Calculated properties

With r2SCAN+rVV10, we obtain for C18H22CuN4O8 [P-1] a closest N–H contact distance of 1.04 Å, a closest H–C contact distance of 1.08 Å, a closest C–O contact distance of 1.23 Å, a closest N–C contact distance of 1.33 Å, a nearest-neighbour C–C distance of 1.38 Å and a closest N–Cu contact distance of 1.94 Å.
Calculations on Y3Mg3CuSi2 [P-62m] with r²SCAN yield a closest Mg–Cu contact distance of 2.75 Å, a closest Mg–Si contact distance of 2.78 Å and a closest Y–Cu contact distance of 2.99 Å.
With r²SCAN, we obtain for HfNb₂As [Cmcm] a closest Nb–As contact distance of 2.62 Å and a closest Hf–As contact distance of 2.79 Å.
Calculations on PbCu(SO4)(OH)2 [P21/m] with r2SCAN+rVV10 yield a closest H–O contact distance of 0.97 Å, a closest S–O contact distance of 1.47 Å, a closest Cu–O contact distance of 1.92 Å and a closest Pb–O contact distance of 2.36 Å.
With r²SCAN, we obtain for Na₂PbNpF₈ [Pmmm] a closest Np–F contact distance of 2.21 Å, a closest Na–F contact distance of 2.31 Å and a closest Pb–F contact distance of 2.45 Å.
With r²SCAN, we obtain for Ti₄BTe₂ [I4/m] a nearest-neighbour B–B distance of 1.84 Å, a closest Ti–B contact distance of 2.32 Å and a closest Ti–Te contact distance of 2.83 Å.
Calculations on C₁₀H₂F₄O₂S [P1̄] with r2SCAN+rVV10 yield a closest C–H contact distance of 1.08 Å, a closest C–F contact distance of 1.33 Å, a nearest-neighbour C–C distance of 1.36 Å, a closest C–O contact distance of 1.37 Å and a closest C–S contact distance of 1.71 Å.
With r²SCAN, we obtain for Ag₂Au₈Zn [C2/m] a closest Au–Zn contact distance of 2.81 Å, a nearest-neighbour Au–Au distance of 2.84 Å and a closest Ag–Au contact distance of 2.88 Å.
Calculations on SrPd₃AgAu [P6̄m2] with r²SCAN yield a closest Pd–Ag contact distance of 2.75 Å, a closest Pd–Au contact distance of 2.75 Å and a closest Sr–Ag contact distance of 3.18 Å.
Calculations on V₆PdAl [Pm3̄] with r²SCAN yield a nearest-neighbour V–V distance of 2.40 Å, a closest V–Al contact distance of 2.68 Å and a closest V–Pd contact distance of 2.68 Å.
Calculations on Tc₅Si₃ [I4/mcm] with r²SCAN yield a nearest-neighbour Si–Si distance of 2.41 Å, a nearest-neighbour Tc–Tc distance of 2.41 Å and a closest Tc–Si contact distance of 2.44 Å.
Calculations on AgSnTeO₆ [C2/c] with r²SCAN yield a closest Te–O contact distance of 1.91 Å, a closest Sn–O contact distance of 2.03 Å and a closest Ag–O contact distance of 2.17 Å.